Computed values

tetragonal Zn$_2$TiGeN$_4$ (space group I-4, No. 82), temperature: 600, bands: hse06, doping: 21; Boltzmann transport with scattering in proportion to the density of states (r2SCAN's bands fitted to HSE06's, with spin-orbit coupling); thermoelectric power for 10²¹ electrons/cm³ at 600 K assuming a relaxation time inversely proportional to the density of states -44 μV K⁻¹; p-type Seebeck coefficient S (p = 10²¹ cm⁻³, T = 600 K, τ⁻¹ ∝ DOS) 159 μV K⁻¹